Calculated properties

formula & space group & functional & remark & result \\
\hline
orthorhombic KY2MnO5 & Immm & r2SCAN+U & - & total magnetic moment per formula unit 0.00 μB \\
VOF (vanadium(III) oxyfluoride) & Pca2$_{1}$ & r2SCAN+rVV10 & - & net magnetic moment 2.00 μB per formula unit \\
In$_{5}$Te$_{6}$ & R$\bar{3}$m & r2SCAN+rVV10 & - & magnetic moment 0.00 μB per formula unit \\
Hf$_{3}$K$_{2}$Se$_{6}$ & C2/m & DFT-PBE & - & net moment 0.00 μB/formula unit \\
Fe3CoPdMn & P3m1 & DFT-PBEsol & another spin order may be lower & total magnetic moment per formula unit 12.30 μB \\
Cu(OH)F (copper hydroxide fluoride) & P2$_{1}$/c & PBE0 & - & net moment 1.0 μB per formula unit \\
Co2GeAs & P21/c & DFT-PBEsol & - & net magnetic moment 0.00 μB per formula unit \\
antifluorite dirhodium phosphide & - & DFT-PBEsol & - & magnetic moment 0.00 μB/formula unit \\
RbSm2CuSe4 & Cmcm & DFT (r2SCAN) & 4f moments left out & net magnetic moment per formula unit 0.00 μB \\
VMnSr$_{2}$O$_{6}$ & I4/mmm & DFT (r2SCAN) & - & magnetic moment per formula unit 4.0 μB \\
Be$_{2}$ZnBaO$_{4}$ & P$\bar{6}$2c & DFT-PBEsol & - & magnetic moment 0.00 μB per formula unit \\
LuPt2 & Fd-3m & DFT-PBE & - & total magnetic moment 0.00 μB/formula unit \\
Al$_{3}$Ga$_{3}$Au$_{4}$Ag$_{2}$O$_{12}$ & C2/m & hybrid DFT (HSE06) & - & net moment 0.00 μB/formula unit \\
HfPtTeSe$_{6}$ & P$\bar{3}$1c & r2SCAN+rVV10 & - & net moment 0.00 μB/formula unit \\
B2 MnPd & Pm$\bar{3}$m & DFT-PBE & not the ground state & magnetic moment per formula unit 4.42 μB \\
VHfCSi & R3m & DFT-PBEsol & - & net moment 0.37 μB/formula unit \\
scheelite-type calcium molybdate & - & DFT (r2SCAN) & - & net magnetic moment 0.00 μB per formula unit \\
Si$_{16}$BC$_{14}$N & I$\bar{4}$2m & DFT (r2SCAN) & - & net magnetic moment 0.00 μB per formula unit \\
Ba$_{2}$GeN & Pnma & r2SCAN+rVV10 & - & net magnetic moment per formula unit 0.4 μB \\
InTi3Ag2 & P4/mmm & hybrid DFT (HSE06) & doubtful; another spin order may be lower & magnetic moment 3.74 μB per formula unit \\
PdCo$_{4}$S$_{5}$ & P4$_{2}$/mmc & DFT (r2SCAN) & - & total spin moment per formula unit 0.00 μB \\
Bi$_{2}$(SeO$_{3}$)$_{3}$ (bismuth selenite) & P2$_{1}$/c & DFT (r2SCAN) & - & total spin moment 0.00 μB per formula unit \\
CuMg$_{2}$As$_{2}$ & P3m1 & DFT (r2SCAN) & - & magnetic moment per formula unit 0.00 μB \\
SnPd$_{2}$La$_{2}$ & P4/mbm & DFT-PBE & - & magnetic moment per formula unit 0.00 μB \\
Sn$_{6}$Co$_{4}$Sm & I$\bar{4}$2m & r2SCAN+rVV10 & 4f moments left out & magnetic moment 1.86 μB per formula unit \\
Os$_{3}$MnLi & P4/nmm & DFT (r2SCAN) & - & net moment 0.00 μB/formula unit \\
Cu$_{3}$La$_{3}$As$_{4}$ & I$\bar{4}$3d & r2SCAN+rVV10 & - & total magnetic moment 0.00 μB per formula unit \\
ZrKS$_{2}$ & P$\bar{3}$m1 & DFT (r2SCAN) & - & total spin moment 0.00 μB/formula unit \\
LuBa$_{2}$O$_{5}$ & P1 & DFT (r2SCAN) & the magnetic order is undecided & magnetic moment 0.49 μB/formula unit \\
CoF$_{3}$ (cobalt(III) fluoride) & C222 & r2SCAN+U & - & magnetic moment 0.00 μB per formula unit \\
tolbachite (cupric chloride) & - & rev-vdW-DF2 & in its own antiferromagnetic order & total magnetic moment 0.00 μB/formula unit \\
CrSeI & Pmmn & r2SCAN+rVV10+SOC & - & magnetic moment 3.00 μB per formula unit \\